{"compound": "LiAl2", "space_group": "Fm-3m", "method": "LAK", "remark": "doubtful: it includes the strain energy of another functional's geometry", "formation enthalpy [eV/atom]": 0.26}
{"compound": "MgNb4Fe5Sb5", "space_group": "I-4", "system": "double counting: fixed, bands: r2scan, kelvin: 600", "method": "r2SCAN+DMFT at 600 K with a fixed double counting, paramagnetic", "DMFT-calculated electronic gap of the paramagnet [eV]": 0.0, "largest screened local moment along one axis from paramagnetic DMFT [μB]": 0.59, "maximum instantaneous local moment along a single axis (DMFT) [μB]": 1.75}
{"compound": "Sb4Se2S", "space_group": "R-3m", "system": "P = 1.5 GPa", "method": "rVV10", "lowest Γ-point phonon frequency excluding acoustic modes (imaginary reported as negative) [cm⁻¹]": 32.42}
{"compound": "Ti6CoSe2", "space_group": "P31m", "system": "neutral Co on the Se site, supercell size: 27 atoms", "method": "MVS", "DOS within ~0.4 eV of EF [states/eV per atom]": 0.884}
{"compound": "LiTl2HgCl5", "space_group": "Cmc2_1", "method": "r2SCAN+rVV10", "VBM-referenced center of mass of the occupied Cl 3p partial DOS [eV]": -2.27}
{"compound": "Sr3Ag2Au4", "space_group": "C2/m", "method": "DFT (r2SCAN)", "remark": "metallic, and in good metals electrons carry most of the heat", "ratio of bulk modulus to shear modulus": 2.77, "longitudinal wave speed cL [km s⁻¹]": 2.87, "transverse acoustic velocity [km s⁻¹]": 1.42, "Debye velocity [km s⁻¹]": 1.59, "Debye temperature [K]": 161, "κ_min [W/(m·K)]": 0.37}
{"compound": "C28H32ClCuN8S4", "space_group": "I-4", "method": "hybrid DFT (HSE06)", "computed Eg^dir [eV]": 3.84, "computed energy gap including spin-orbit interaction [eV]": 3.77}
{"compound": "Cu6TaNbSe8", "space_group": "F-43m", "system": "Cu on the Nb site, in the growth regime where the defect forms most readily", "method": "r2SCAN with HSE06 band edges", "formation energy (EF = Eg/2) [eV]": 1.00}
{"compound": "MgCrBO4", "space_group": "Pnma", "method": "r2SCAN+U", "separation of the two highest valence bands in the VBM spin channel [eV]": 0.00}
{"compound": "Sr2(BO3)Br", "space_group": "P-3m1", "method": "DFT (r2SCAN)", "E above hull [meV/atom]": 0.0, "atomization energy per atom [eV/atom]": 5.78, "density ρ [g/cm³]": 4.11}
{"compound": "C8H4Cl2S8", "space_group": "C2/m", "method": "r2SCAN+rVV10", "carbon 2p density of states at the Fermi energy per eV per carbon atom": 0.063, "hydrogen 1s density of states at the Fermi energy per eV per hydrogen atom": 0.008, "sulfur 3p density of states at the Fermi energy per eV per sulfur atom": 0.12, "chlorine 3p density of states at the Fermi energy per eV per chlorine atom": 0.049}
{"compound": "MgZn3Te4", "space_group": "P3m1", "method": "DFT-PBEsol", "formation enthalpy [eV/atom]": -0.49}
{"compound": "La3Zn9Al2", "space_group": "Immm", "method": "DFT (r2SCAN)", "R at λ = 450 nm [%]": 65, "R at λ = 550 nm [%]": 65, "R at λ = 633 nm [%]": 62, "R at λ = 650 nm [%]": 61}
{"compound": "Sc2Ru12P7", "space_group": "P-6", "method": "DFT (r2SCAN)", "computed band gap [eV]": 0.00}
{"compound": "DyGaSn", "space_group": "P6_3/mmc", "method": "DFT (r2SCAN)", "volume per atom [Å^3/atom]": 23.9}
{"compound": "MgBe3Te4", "space_group": "Pmn2_1", "system": "carriers: holes", "method": "HSE06 without spin-orbit coupling, averaged at 300 K, over all directions", "⟨mh*⟩ (HSE06 w/o SOC) [m0]": 0.65}